DFT results

Zn$_2$ScAsO$_6$ (C2/c) was studied in r2SCAN, where its elastic stiffness C11 equals 214 GPa, its elastic stiffness C12 equals 97.8 GPa, its elastic stiffness C13 equals 111 GPa, its elastic stiffness C22 equals 288 GPa, its elastic stiffness C23 equals 131 GPa and its elastic stiffness C33 equals 331 GPa.
KTl2V3F12 (R-3m) was studied in r2SCAN+U, where its m$_e$* (DOS) equals 4.6 m_e, its CB effective density of states at 300 K equals 2.4e+20 cm⁻³, its energy separation to the next conduction band of the same spin equals 0.18 eV, its absolute energy difference between the majority- and minority-spin conduction band edges equals 1.33 eV, its effective mass (holes) equals 6.0 m_e and its effective hole mass for density of states calculations equals 4.9 m_e.
Within r2SCAN+U, Cs2NaMnF6 (C2/m) is found to have a shear modulus G of 18.3 GPa, a Young's modulus of 47.2 GPa, a Poisson's ratio of 0.29, a theoretical density of 4.42 g/cm³, a hydrostatic bulk modulus of 37.7 GPa and a universal elastic anisotropy index of 0.12.
Within r2SCAN+rVV10, Ge$_{0.46}$Si$_{0.17}$Te$_{0.1}$Se$_{0.27}$ glass (remark: a learned potential made the glass) is found to have a harmonic vibrational heat capacity per unit mass at 100 K of 0.214 kJ/(kg K), a harmonic vibrational heat capacity per unit mass at 150 K of 0.264 kJ/(kg K), a harmonic vibrational heat capacity per unit mass at 200 K of 0.292 kJ/(kg K), a harmonic vibrational heat capacity per unit mass at 250 K of 0.309 kJ/(kg K), a harmonic vibrational heat capacity per unit mass at 300 K of 0.318 kJ/(kg K) and a harmonic vibrational heat capacity per unit mass at 400 K of 0.329 kJ/(kg K).